Task: estimate the r²SCAN result for Li4Ca3Si2N6 [C2/m] (absolute temperature 300 K).
Answer: lattice thermal conductivity (a) 4.6 W/(m K), lattice thermal conductivity (b) 3.8 W/(m K) and lattice thermal conductivity (c) 4.6 W/(m K)

Q: What does r²SCAN give for LaCoN3 [P-1]?
A: The energy above hull is 38 meV/atom, the cohesive energy is 5.21 eV/atom and the density is 5.84 g/cm³.

Q: What does r²SCAN give for Sr2HoSbO6 [P21/c]?
A: The mean Bader basin volume (Sr) is 16.6 Å³, the mean Bader basin volume (Ho) is 12.5 Å³, the mean Bader basin volume (Sb) is 8.8 Å³ and the mean Bader basin volume (O) is 14.2 Å³.

Task: estimate the PBEsol result for IrCo4 [C2/m].
Answer: net magnetic moment 1.2 μB/atom

Q: What does r2SCAN+rVV10 give for a Li2SnS3(1 0 -1) slab [C2/m]?
A: The surface energy is 0.5 J/m2.

Task: estimate the r²SCAN result for Ca2RhAgN [P4/mmm].
Answer: phonon energy below which half of the resistivity at 77 K lies 7.8 meV

Task: estimate the r2SCAN+rVV10 result for C16H16ClNO3 [P21].
Answer: electron mass (at 6° from a) 3.7 m_e and electron mass (at 6° from the normal to the ab plane) 44 m_e

Task: estimate the r2SCAN+rVV10 result for Na3CeNp2Se6 [C2/m].
Answer: volume 27 Å³/atom

Q: What does HSE06 + spin-orbit coupling give for AuAsTe [Pca21]?
A: The undoped Seebeck coefficient (a, 600 K) is 26 μV/K, the undoped Seebeck coefficient (a, 900 K) is 41 μV/K, the undoped Seebeck coefficient (b, 600 K) is -169 μV/K, the undoped Seebeck coefficient (b, 900 K) is -177 μV/K, the undoped Seebeck coefficient (c, 600 K) is -275 μV/K and the undoped Seebeck coefficient (c, 900 K) is -176 μV/K.

Task: estimate the r²SCAN result for ScTa2Os4IrB2 [P4/mbm].
Answer: net magnetic moment 0.0 μB/atom

Q: What does r²SCAN give for the amorphous Mg2Nd2O5–GaAs interface (remark: a learned potential made the glass; this method failed its lab check)?
A: The insulator density is 5.400 g/cm³ and the insulator's optical permittivity is 3.718.

Q: What does r2SCAN+D3(BJ) give for scandium iodide [R-3] (biaxial ε_∥ = -3%, (0001) plane)?
A: The strain normal to the (0001) plane is 1.183 %.

Task: estimate the r²SCAN result for V2Pd9Ag [P4/mmm].
Answer: mean Bader basin volume (V) 10.0 Å³, mean Bader basin volume (Pd) 15.9 Å³ and mean Bader basin volume (Ag) 15.2 Å³

Q: What does r2SCAN+rVV10 give for C28H28CdCl2N8 [P-1]?
A: The shear modulus is 4.4 GPa, the Young's modulus is 12.1 GPa, the Poisson ratio is 0.37, the density is 1.64 g/cm³, the hydrostatic bulk modulus is 13.9 GPa and the universal anisotropy index is 7.4.

Task: estimate the r2SCANh result for iron aluminate spinel.
Answer: lattice constant a 8.120 Å
As measured, it has a = 8.15 Å (hercynite, spinel, 298 K, X-ray diffraction).

Q: What does LDA give for diamond cubic tin?
A: The density of states within about 0.4 eV of the Fermi level is 0.105 states/eV per atom.

Task: estimate the r2SCAN with HSE06 band edges result for N replacing O in YAM [P21/c] (4e (0.43, 0.24, 0.62), under optimal growth conditions for forming this defect).
Answer: formation energy with Fermi level in mid gap 1.94 eV

Q: What does r2SCAN+U+rVV10 shifted to the HSE06 gap give for CsSmMnBr6 [P312]?
A: The refractive index at 589 nm (across c) is 1.79 and the refractive index at 589 nm (along c) is 1.77.

Q: What does HSE06 give for Ti3Zn2Ga [P4/mmm] (biaxial ε_∥ = +1.5%, (001) plane)?
A: The lowest optical phonon at the zone centre (negative if imaginary) is 104.7 cm⁻¹.

Q: What does r²SCAN give for K2NiBr5 [I4mm]?
A: The bulk modulus is 15 GPa.

Task: estimate the r²SCAN result for TmCu4Cd [F-43m].
Answer: bulk modulus 120 GPa

Q: What does r²SCAN give for Nb2Ru5SiB2 [P4/mbm]?
A: The states at the Fermi level is 0.33 per eV per atom.

Q: What does r²SCAN give for Ba2Au5Ga3 [P-4m2]?
A: The states at the Fermi level per eV per atom of its element (Ba 5d) is 0.33, the states at the Fermi level per eV per atom of its element (Au 5d) is 0.070, the states at the Fermi level per eV per atom of its element (Ga 4s) is 0.050 and the states at the Fermi level per eV per atom of its element (Ga 4p) is 0.42.

Q: What does r²SCAN give for Ti5ON4 [I4/m] (spin-orbit: if heavy)?
A: The logarithmic mean energy of the phonons that couple in r2SCAN, with any correction for spin-orbit coupling is 30.9 meV, the London penetration depth without defects in r2SCAN, with any correction for spin-orbit coupling is 45 nm, the coherence length without defects in r2SCAN, with any correction for spin-orbit coupling is 43 nm, the spread of the superconducting gap over the Fermi surface in r2SCAN, with any correction for spin-orbit coupling is 67 %, the product of λ and the phonons' mean square energy in r2SCAN, with any correction for spin-orbit coupling is 1043 meV² and the depairing current density without defects is 117 MA/cm².